orthorhombic Rh₂SrB₂ (No. 70); r2SCAN meta-GGA; mean vibrational frequency: 296 cm⁻¹; θ_D (from mean phonon frequency): 567 K; widest gap in the phonon density of states: 72 cm⁻¹; ZPVE: 55.0 meV per atom; gravimetric heat capacity at constant volume (298 K): 0.325 kJ/(kg K)
orthorhombic ZnTe (No. 63); r2SCAN with spin–orbit coupling (remark: The undoped crystal's own electrons and holes change the coefficient by 10 μV/K or more up to 10²¹ per cm³ at 300 K, up to 10²¹ at 600 K and up to 10²¹ at 900 K, and the second set's often at heavier doping and lower temperature too. Those values hang on the overlap, and on giving electrons and holes the same relaxation time. r2SCAN can close a real gap); undoped Seebeck coefficient at 300 K in the density-of-states scattering model: 7 μV/K; undoped Seebeck coefficient at 600 K in the density-of-states scattering model: 6 μV/K; undoped Seebeck coefficient at 900 K in the density-of-states scattering model: -1 μV/K
orthorhombic FeMoCa (No. 63); r2SCAN meta-GGA; calculated bandgap energy: 0.00 eV
orthorhombic Al₃BeCo (No. 63); r2SCAN meta-GGA; elastic shear modulus: 92 GPa; Young modulus: 221 GPa
orthorhombic InZn₅Y₂ (No. 63); r2SCAN meta-GGA; zz component of the In electric-field-gradient tensor in its principal axis system: -0.58 ×10²¹ V/m²; In quadrupolar asymmetry parameter η_Q: 0.58; absolute value of eQV_zz/h at the indium nucleus: 10.9 MHz; highest NQR transition frequency for In: 1.77 MHz
SrPu2S4 (Cmcm); r2SCAN+rVV10; ⟨V_Bader⟩(Sr): 19.1 Å^3; ⟨V_Bader⟩(Pu): 20.4 Å^3; ⟨V_Bader⟩(S): 30.0 Å^3
tetragonal PbK₆O₅ (No. 107); r2SCAN meta-GGA; E above hull: 38 meV per atom; cohesive energy E_c: 3.15 eV atom⁻¹; volumetric mass density: 3.87 g/cc; ΔE_f with SOC: -1.290 eV atom⁻¹
orthorhombic In₃TlF₁₀ (No. 51), electrons in the conduction band; r2SCAN with spin–orbit coupling; Seebeck coefficient (1e+18 cm⁻³ doping, 600 K): -625 μV/K; Seebeck coefficient (1e+19 cm⁻³ doping, 600 K): -427 μV/K; Seebeck coefficient (1e+20 cm⁻³ doping, 600 K): -233 μV/K; Seebeck coefficient (1e+21 cm⁻³ doping, 600 K): -66 μV/K
tetragonal AlPtSi (No. 129); HSE03+SOC; N(E) within ~0.2 eV of E_F: 0.265 states/eV per atom
orthorhombic NpAgCsS₃ (No. 63), at 300 K; r2SCAN+rVV10; cutoff frequency for 50% of the phonon heat transport: 42 cm⁻¹; cutoff frequency for 90% of the phonon heat transport: 100 cm⁻¹
rock-salt LiI(100)/tetragonal Ba₂SnO₄(001), fit 2; r2SCAN+rVV10; interfacial work of separation: 0.422 J/m^2; minimum interfacial distance: 1.77 Å; interfacial dipole: 1.07 eV
AsP3 (Pm), at 300 K; r2SCAN+rVV10; phonon frequency below which 50% of the heat is carried for a grain size of 100 nm: 109 cm⁻¹; phonon frequency below which 90% of the heat is carried for a grain size of 100 nm: 248 cm⁻¹